Computed values

Task: estimate the HSEsol result for marcasite FeTe$_{2}$.
Answer: total magnetic moment per atom 0.00 Bohr magnetons per atom

Q: What does r²SCAN give for Hf$_{4}$ZrRh [P4/mmm, no. 123]?
A: The shear modulus is 51.5 GPa, the Young's modulus of elasticity is 135 GPa, the transverse contraction ratio is 0.31, the theoretical density is 12.1 g/cc, the bulk modulus (K) is 119 GPa and the universal anisotropy index A^U is 0.54.